Q: What does rev-vdW-DF2 give for MoW2Se3STe2 (space group P1) (Cm order with 17% unlike pairs)?
A: The energy difference ΔE with respect to the Cm arrangement having 42% dissimilar-atom pairs is -6.878 meV per atom.